DFT results

Formula, Space group, Method, Remark, Total magnetic moment per formula unit [μB]
tetragonal caesium tetrachloropalladate(II), "P4/mmm, No. 123", r2SCAN+rVV10, -, 0.00
orthorhombic MnCr2TeO8, "Cmmm, No. 65", r2SCAN+rVV10, not the ground state, 9.0
La2NiO4, I4/mmm, r2SCAN meta-GGA, other calculations of this phase find no net moment, 1.16
tetragonal MnNi6In, "P4/mmm, No. 123", DFT (PBEsol), -, 4.90